Computed values

* lanthanum ruthenium gallium carbide (La₂Ru₂Ga₂C), film, in (100) orientation,, about 13 Å thick, orientation given in the ordered crystal's axes, with aluminum in place of the outermost gallium: GGA-PBEsol work function 3.76 eV
* Mg2Pd2Ga (C2/c), (101) surface: r²SCAN work function 4.12 eV